Calculations on Mg2Pd2AgZn5 (space group P4/mbm) with DFT (r2SCAN) yield an electric field gradient V_zz at Mg of -2.44 ×10²¹ V/m², a (V_xx − V_yy)/V_zz at the Mg site of 0.32, an abs(C_Q) for Mg of 11.7 MHz, a highest zero-field quadrupole resonance frequency of the Mg nuclei of 3.45 MHz, an electric field gradient V_zz at Pd of 4.46 ×10²¹ V/m² and a (V_xx − V_yy)/V_zz at the Pd site of 0.08.
With DFT (r2SCAN), we obtain for Mg2Pd3Zn3 (space group Pmmm) an electric field gradient V_zz at Mg of 0.55 ×10²¹ V/m², a (V_xx − V_yy)/V_zz at the Mg site of 0.73, an abs(C_Q) for Mg of 2.64 MHz and a highest zero-field quadrupole resonance frequency of the Mg nuclei of 0.730 MHz.
Calculations on CrTa4Se4 (space group Pbam) with r²SCAN+rVV10 yield an electric field gradient V_zz at Cr of 2.77 ×10²¹ V/m², a (V_xx − V_yy)/V_zz at the Cr site of 0.09, an abs(C_Q) for Cr of 10.0 MHz and a highest zero-field quadrupole resonance frequency of the Cr nuclei of 5.03 MHz.
With DFT (r2SCAN), we obtain for Rh2CuSn4 (space group R-3m) an electric field gradient V_zz at Rh of -4.51 ×10²¹ V/m², a (V_xx − V_yy)/V_zz at the Rh site of 0.00, an electric field gradient V_zz at Cu of -7.03 ×10²¹ V/m², a (V_xx − V_yy)/V_zz at the Cu site of 0.00, an abs(C_Q) for Cu of 37.4 MHz and a highest zero-field quadrupole resonance frequency of the Cu nuclei of 18.7 MHz.
Calculations on NaCrCl4 (space group C2/c) with r²SCAN+U+rVV10 yield an electric field gradient V_zz at Na of -0.72 ×10²¹ V/m², a (V_xx − V_yy)/V_zz at the Na site of 0.57, an abs(C_Q) for Na of 1.81 MHz, a highest zero-field quadrupole resonance frequency of the Na nuclei of 0.951 MHz, an electric field gradient V_zz at Cr of 1.32 ×10²¹ V/m² and a (V_xx − V_yy)/V_zz at the Cr site of 0.02.
Calculations on SrRu2GeN (space group Cmcm) with DFT (r2SCAN) yield an electric field gradient V_zz at N of -2.14 ×10²¹ V/m², a (V_xx − V_yy)/V_zz at the N site of 0.61, an abs(C_Q) for N of 1.06 MHz and a highest zero-field quadrupole resonance frequency of the N nuclei of 0.957 MHz.
With r²SCAN+rVV10, we obtain for Na3Pb2TaSe6 (space group C2/m) an electric field gradient V_zz at Pb of 2.26 ×10²¹ V/m², a (V_xx − V_yy)/V_zz at the Pb site of 0.40, an electric field gradient V_zz at Ta of -4.89 ×10²¹ V/m², a (V_xx − V_yy)/V_zz at the Ta site of 0.04, an abs(C_Q) for Ta of 375 MHz and a highest zero-field quadrupole resonance frequency of the Ta nuclei of 80.3 MHz.
Calculations on MgAgZn (space group Imma) with DFT (r2SCAN) yield an electric field gradient V_zz at Mg of 0.28 ×10²¹ V/m², a (V_xx − V_yy)/V_zz at the Mg site of 0.52, an abs(C_Q) for Mg of 1.36 MHz, a highest zero-field quadrupole resonance frequency of the Mg nuclei of 0.389 MHz, an electric field gradient V_zz at Ag of -6.86 ×10²¹ V/m² and a (V_xx − V_yy)/V_zz at the Ag site of 0.13.
With DFT (r2SCAN), we obtain for Pu4Sn3O4 (space group I4/mmm) an electric field gradient V_zz at O of -1.00 ×10²¹ V/m², a (V_xx − V_yy)/V_zz at the O site of 0.27, an abs(C_Q) for O of 0.621 MHz and a highest zero-field quadrupole resonance frequency of the O nuclei of 0.184 MHz.
With DFT (r2SCAN), we obtain for Ti2ZnSb3 (space group P-4m2) an electric field gradient V_zz at Ti of 0.39 ×10²¹ V/m², a (V_xx − V_yy)/V_zz at the Ti site of 0.61, an abs(C_Q) for Ti of 2.34 MHz and a highest zero-field quadrupole resonance frequency of the Ti nuclei of 0.482 MHz.
Calculations on TbBr (terbium monobromide) (space group R-3m) with r²SCAN+rVV10 yield an electric field gradient V_zz at Br of 2.57 ×10²¹ V/m², a (V_xx − V_yy)/V_zz at the Br site of 0.00, an abs(C_Q) for Br of 19.2 MHz and a highest zero-field quadrupole resonance frequency of the Br nuclei of 9.61 MHz.
Calculations on TlSe-type InGaSe2 (space group I4/mcm) with r²SCAN+rVV10 yield an electric field gradient V_zz at In of -3.29 ×10²¹ V/m², a (V_xx − V_yy)/V_zz at the In site of 0.00, an abs(C_Q) for In of 61.3 MHz, a highest zero-field quadrupole resonance frequency of the In nuclei of 10.2 MHz, an electric field gradient V_zz at Ga of -1.31 ×10²¹ V/m² and a (V_xx − V_yy)/V_zz at the Ga site of 0.00.
With DFT (r2SCAN), we obtain for CeYS3 (space group Pnma) an electric field gradient V_zz at Y of -2.86 ×10²¹ V/m² and a (V_xx − V_yy)/V_zz at the Y site of 1.
With DFT (r2SCAN), we obtain for Pd4Ge (space group Cmmm) an electric field gradient V_zz at Ge of 1.48 ×10²¹ V/m², a (V_xx − V_yy)/V_zz at the Ge site of 0.23, an abs(C_Q) for Ge of 7.01 MHz and a highest zero-field quadrupole resonance frequency of the Ge nuclei of 1.16 MHz.
With DFT (r2SCAN), we obtain for Li2CeSnS4 (space group P2/m) an electric field gradient V_zz at Sn of 0.96 ×10²¹ V/m² and a (V_xx − V_yy)/V_zz at the Sn site of 0.48.
Calculations on BaPb2Se3 (space group Immm) with r²SCAN+rVV10 yield an electric field gradient V_zz at Ba of -5.53 ×10²¹ V/m², a (V_xx − V_yy)/V_zz at the Ba site of 0.61, an abs(C_Q) for Ba of 31.5 MHz, a highest zero-field quadrupole resonance frequency of the Ba nuclei of 16.7 MHz, an electric field gradient V_zz at Pb of 5.03 ×10²¹ V/m² and a (V_xx − V_yy)/V_zz at the Pb site of 0.10.
Calculations on Zn2SiTe4 (space group P-42m) with r²SCAN+rVV10 yield an electric field gradient V_zz at Te of 32.8 ×10²¹ V/m² and a (V_xx − V_yy)/V_zz at the Te site of 0.93.
With DFT (r2SCAN), we obtain for Y3AgSiS7 (space group P63) an electric field gradient V_zz at Ag of 17.2 ×10²¹ V/m², a (V_xx − V_yy)/V_zz at the Ag site of 0.00, an electric field gradient V_zz at Y of -5.07 ×10²¹ V/m², a (V_xx − V_yy)/V_zz at the Y site of 0.43, an electric field gradient V_zz at Si of -1.08 ×10²¹ V/m² and a (V_xx − V_yy)/V_zz at the Si site of 0.00.
Calculations on C21H15NS2 (space group P-1) with r²SCAN+rVV10 yield an electric field gradient V_zz at N of -7.90 ×10²¹ V/m², a (V_xx − V_yy)/V_zz at the N site of 0.05, an abs(C_Q) for N of 3.91 MHz and a highest zero-field quadrupole resonance frequency of the N nuclei of 2.97 MHz.
With DFT (r2SCAN), we obtain for ScHf2TaCo8 (space group R3m) an electric field gradient V_zz at Sc of 0.63 ×10²¹ V/m², a (V_xx − V_yy)/V_zz at the Sc site of 0.00, an abs(C_Q) for Sc of 3.35 MHz, a highest zero-field quadrupole resonance frequency of the Sc nuclei of 0.717 MHz, an electric field gradient V_zz at Ta of -5.36 ×10²¹ V/m² and a (V_xx − V_yy)/V_zz at the Ta site of 0.00.
Calculations on Pd2ZnSi2 (space group C2/m) with DFT (r2SCAN) yield an electric field gradient V_zz at Pd of 5.67 ×10²¹ V/m², a (V_xx − V_yy)/V_zz at the Pd site of 0.45, an abs(C_Q) for Pd of 90.6 MHz, a highest zero-field quadrupole resonance frequency of the Pd nuclei of 26.2 MHz, an electric field gradient V_zz at Zn of -10.0 ×10²¹ V/m² and a (V_xx − V_yy)/V_zz at the Zn site of 0.32.
With DFT (r2SCAN), we obtain for TaV2Mo6 (space group P-1) an electric field gradient V_zz at Ta of 2.67 ×10²¹ V/m², a (V_xx − V_yy)/V_zz at the Ta site of 0.33, an abs(C_Q) for Ta of 204 MHz, a highest zero-field quadrupole resonance frequency of the Ta nuclei of 43.3 MHz, an electric field gradient V_zz at V of 0.51 ×10²¹ V/m² and a (V_xx − V_yy)/V_zz at the V site of 0.88.
With DFT (r2SCAN), we obtain for ScCoNi2C (space group P4/mmm) an electric field gradient V_zz at Sc of 0.64 ×10²¹ V/m², a (V_xx − V_yy)/V_zz at the Sc site of 0.00, an abs(C_Q) for Sc of 3.38 MHz, a highest zero-field quadrupole resonance frequency of the Sc nuclei of 0.725 MHz, an electric field gradient V_zz at Co of -1.73 ×10²¹ V/m² and a (V_xx − V_yy)/V_zz at the Co site of 0.00.
With DFT (r2SCAN), we obtain for Y3MgSc3S8 (space group R-3m) an electric field gradient V_zz at Y of -0.97 ×10²¹ V/m², a (V_xx − V_yy)/V_zz at the Y site of 0.52, an electric field gradient V_zz at Mg of 0.09 ×10²¹ V/m², a (V_xx − V_yy)/V_zz at the Mg site of 0.00, an abs(C_Q) for Mg of 0.412 MHz and a highest zero-field quadrupole resonance frequency of the Mg nuclei of 0.124 MHz.